{"formula": "Al₂InF₇", "sg": "Pmc2₁, No. 26", "xc": "HSE", "calculated energy gap [eV]": 2.11}
{"formula": "TeAsCl", "sg": "P6₃mc, No. 186", "case": "2D sheet, 1 layer", "xc": "LDA", "remark": "doubtful", "surface IP [eV]": 7.18}
{"formula": "Ni₃CuBa₂P₈", "sg": "P4̄m2, No. 115", "xc": "r²SCAN", "E_f [eV/atom]": -0.71}
{"formula": "Ni₅La₂B₄", "sg": "C2/m, No. 12", "xc": "r²SCAN", "density of electronic states at ε_F [per eV per atom]": 0.42}
{"formula": "Hg₂CsBr₅", "sg": "P2₁/m, No. 11", "xc": "r2SCAN+rVV10", "n(Cs 5p) per atom summed over filled states": 6.0, "band center ε_5p − E_VBM of occupied Cs states [eV]": -6.59, "n(Hg 5d) per atom summed over filled states": 9.9, "band center ε_5d − E_VBM of occupied Hg states [eV]": -5.67, "n(Br 4p) per atom summed over filled states": 5.6, "band center ε_4p − E_VBM of occupied Br states [eV]": -1.36}
{"formula": "TlYPuCl6", "sg": "P-31c", "xc": "r2SCAN+U", "convex hull distance ΔE_hull [meV atom⁻¹]": 72, "ρ [g/cc]": 4.12}
{"formula": "ScY₃O₆", "sg": "R3̄, No. 148", "case": "neutral V_Sc defect", "xc": "r²SCAN", "change in net magnetic moment per vacancy [μ_B]": 1}
{"formula": "PtNa₂S₂", "sg": "Cmc2₁, No. 36", "xc": "r²SCAN", "lattice constant a [Å]": 3.560, "b [Å]": 10.37, "lattice parameter c [Å]": 10.84, "ρ [g/cc]": 5.065, "nearest-neighbor distance averaged over all atoms [Å]": 2.564, "minimum interatomic distance [Å]": 2.360}
{"formula": "Zn₂Pt₉V", "sg": "P4/mmm, No. 123", "xc": "r²SCAN", "density of electronic states at ε_F [per eV per atom]": 0.79}
{"formula": "Y3In4", "sg": "R-3", "xc": "r²SCAN", "width of the photon-energy range with hyperbolic dispersion [eV]": 0.00, "mean imaginary part of the interband dielectric function from 800 to 2500 nm": 42}
{"formula": "SrPtS₂O₈", "sg": "C2/m, No. 12", "xc": "r²SCAN", "E_f [eV/atom]": -1.67}
{"formula": "RhSb₃S₈", "sg": "R3̄m, No. 166", "xc": "HSE06+D3(BJ)", "remark": "doubtful: it includes the strain energy of another functional's geometry", "E_f [eV/atom]": -0.35}
{"formula": "Sn₂Ca₅Sb", "sg": "I4/mcm, No. 140", "xc": "r²SCAN", "bulk modulus K [GPa]": 37}
{"formula": "Ti₄SiN₂S", "sg": "P6̄m2, No. 187", "xc": "HSE", "calculated energy gap [eV]": 0.00}
{"formula": "Ru₂MoNb₃", "sg": "P4/mmm, No. 123", "xc": "HSE", "lowest q = 0 optical phonon frequency ν_opt (minus sign if imaginary) [1/cm]": 97.58}
{"formula": "Rb₂Co(H₂P₂O₇)₂·2H₂O", "sg": "P1̄, No. 2", "xc": "r2SCAN+U", "Co quadrupolar coupling constant C_Q (absolute value) [MHz]": 92.8, "highest zero-field quadrupole resonance frequency of the Co nuclei [MHz]": 18.1}
{"formula": "La4Bi2PN2", "sg": "C2/m", "xc": "r2SCAN+rVV10", "n(Bi 6p) per atom summed over filled states": 3.5, "centroid of the occupied Bi 6p PDOS (E_F = 0) [eV]": -1.64, "n(P 3p) per atom summed over filled states": 3.8, "centroid of the occupied P 3p PDOS (E_F = 0) [eV]": -1.46, "n(N 2p) per atom summed over filled states": 3.8, "centroid of the occupied N 2p PDOS (E_F = 0) [eV]": -1.88}
{"formula": "Rb₂ScI₆O₁₈", "sg": "R3̄, No. 148", "xc": "r²SCAN", "density of states at the Fermi energy including spin-orbit interaction [per eV per atom]": 0.35}
{"formula": "Sn₂Ir₂Cd", "sg": "P3̄m1, No. 164", "case": "+2% biaxial strain in the (0001) plane", "xc": "GGA-PBEsol", "remark": "without LO-TO splitting", "maximum zone-center phonon frequency (no LO-TO splitting) [1/cm]": 206}
{"formula": "C₁₄H₁₁ClN₂O", "sg": "P1̄, No. 2", "xc": "r2SCAN+rVV10", "pressure coefficient of the band gap dE_g/dP [meV/GPa]": -35.3, "calculated V(dE_g/dV) [eV]": 0.45, "calculated V(∂E_g^dir/∂V) [eV]": 0.66, "hydrostatic bulk modulus [GPa]": 12.6}
{"formula": "PtNiLa₂P₂", "sg": "P6̄m2, No. 187", "xc": "r²SCAN", "bulk resistivity at room temperature [uOhm cm]": 42.0}
{"formula": "TaWS4", "sg": "Cmm2", "xc": "r2SCAN+rVV10", "CIE L*": 62, "colour parameter a*": -3, "yellowness (b*)": -6, "CIELAB chroma C*": 7}
{"formula": "ZrSi₂", "sg": "Pnma, No. 62", "xc": "r²SCAN", "remark": "without LO-TO splitting", "maximum zone-center phonon frequency (no LO-TO splitting) [1/cm]": 380}
{"formula": "SiN₂", "sg": "Pa3̄, No. 205", "case": "at 300 K", "xc": "r²SCAN", "force from third-order IFCs as % of that from second-order IFCs at classical thermal displacements": 8, "four-phonon percentage of the total scattering rate of heat-carrying phonons": 2, "100 × κ_C/(κ_P + κ_C)": 0.00}